Calculated properties

HSE06 gives hexagonal Ti4N3S (space group P63/mmc) a calculated band gap Eg of 0.00 eV.
HSE06 gives In2GeTe6 (space group C2/c) a calculated band gap Eg of 1.25 eV.